Calculated properties

We ran r2SCAN+rVV10 on CuMnGaTe₄ (P4₁22, #91) and found that its cell volume V (Z = 4) is 717.4 Å³.
When Sr₂Os₄GeP₃ (Amm2, #38) is calculated with r2SCAN, the volume of the conventional unit cell (Z = 2) is 369.6 Å³.
When ordered WGe₀.₇₅Si₁.₂₅ (Cm, #8) is calculated with PET-MAD-S 1.6 (machine-learned potential), the volume of the unit cell (24 atoms) is 335.7 Å³ and the volume per atom is 13.99 Å³.
When K₂InH₅ (P4/mmm, #123) is calculated with PET-OMAD-S (machine-learned potential), the unit cell volume (8 atoms) is 137.4 Å³.
We ran r2SCAN on TaNbSe₅ (Pmm2, #25) and found that its unit-cell volume (Z = 2) is 469.0 Å³.
We ran PBEsol on BaAuNiSn2 (P4/nmm) and found that its volume of the unit cell (10 atoms) is 230.9 Å³ and its volume per atom is 23.09 Å³.
When TaTi₃Si₂Ge₂ (Pmmm, #47) is calculated with PBEsol, the unit cell volume is 122.3 Å³ and the number of formula units Z is 1.
When GaSb₃As₄ (R3m, #160) is calculated with MACE-MPA-0 (machine-learned potential), the unit cell volume (hexagonal axes) is 765.5 Å³ and the number of atoms in the cell is 24.
We ran HSE06 on HfCuGe (P6₃/mmc, #194) and found that its unit cell volume (6 atoms) is 96.12 Å³ and its volume per atom is 16.02 Å³.
When CsKCu4Si2 (P63/mmc) is calculated with r2SCAN+rVV10, the volume of the unit cell is 360.5 Å³ and the number of formula units Z is 2.
When RaFe₂As₂ (I4/mmm, #139) is calculated with r2SCAN, the unit cell volume is 224.9 Å³, the number of formula units Z is 2 and the volume per atom is 22.49 Å³.
When TiTaCSi (R3m, #160) is calculated with r2SCAN, the conventional cell volume (hexagonal axes) is 162.4 Å³, the number of formula units Z is 3 and the volume per atom is 13.53 Å³.
We ran PET-MAD-S 1.6 (machine-learned potential) on SnPbSi₂O₈ (Cmm2, #35) and found that its unit cell volume is 245.8 Å³ and its number of formula units Z is 2.
We ran r2SCAN+rVV10 on Cu₂CdGeTe₂S₂ (C2, #5) and found that its unit cell volume is 376.6 Å³, its number of atoms in the cell is 16 and its volume per atom is 23.54 Å³.
We ran LDA on InAl2Sb3 (Imm2) and found that its unit cell volume (Z = 2) is 359.8 Å³ and its volume per atom is 29.98 Å³.
When In₃Al₄P₄As₃ (R3m, #160) is calculated with r2SCAN+D4, the unit-cell volume (hexagonal axes) is 986.7 Å³ and the number of atoms in the cell is 42.
When Sr₂IrPtSn₄ (Amm2, #38) is calculated with BEEF-vdW, the unit cell volume (Z = 2) is 411.5 Å³.
We ran PBE on TiTaC₂ (R3̄m, #166) and found that its unit cell volume (hexagonal axes, 12 atoms) is 128.5 Å³.
When Ba₃Ni₂O₅ (Cmcm, #63) is calculated with r2SCAN+U, the cell volume V is 684.4 Å³ and the number of atoms in the cell is 40.
When Pt2Al3 (P-3m1) is calculated with SCAN, the unit cell volume is 77.91 Å³ and the number of formula units Z is 1.
When SrAuAl₄Ge₂ (R3̄m, #166) is calculated with r2SCAN, the unit cell volume (hexagonal axes) is 508.1 Å³, the number of formula units Z is 3 and the volume per atom is 21.17 Å³.
We ran r2SCAN on PdSb₂ (Pnnm, #58) and found that its conventional cell volume is 143.7 Å³, its number of atoms in the cell is 6 and its volume per atom is 23.94 Å³.
We ran r2SCAN on Sr₃SnSeS₃ (Pmn2₁, #31) and found that its unit cell volume is 443.2 Å³ and its number of formula units Z is 2.
We ran r2SCAN on orthorhombic LaRhO₃ and found that its unit cell volume is 250.8 Å³ and its number of atoms in the cell is 20.
We ran PET-MAD-S 1.6+D3(BJ) (machine-learned potential) on HgNO₂ (P2₁/c, #14) and found that its volume of the conventional unit cell (16 atoms) is 270.6 Å³.
When Au₃Al (Immm, #71) is calculated with HSE06, the volume of the unit cell (Z = 2) is 134.5 Å³ and the volume per atom is 16.81 Å³.
We ran r2SCAN on InAl6P4Sb3 (Cm) and found that its volume of the conventional unit cell is 689.4 Å³ and its number of atoms in the cell is 28.
We ran r2SCAN+U+rVV10 on K₃W₂Cl₉ (P6₃/m, #176) and found that its conventional cell volume (Z = 2) is 702.2 Å³ and its volume per atom is 25.08 Å³.
We ran r2SCAN on CaRuSi (P4/nmm, #129) and found that its unit-cell volume (6 atoms) is 120.1 Å³.
We ran r2SCAN on Rb₄RhO₅ (I4, #79) and found that its unit cell volume is 395.4 Å³ and its number of formula units Z is 2.
We ran PBEsol on Ruddlesden–Popper Sr₃Ti₂O₇ and found that its volume of the conventional unit cell is 305.2 Å³ and its number of formula units Z is 2.
We ran PBEsol on ZrSe (P4/nmm, #129) and found that its unit cell volume (4 atoms) is 78.65 Å³ and its volume per atom is 19.66 Å³.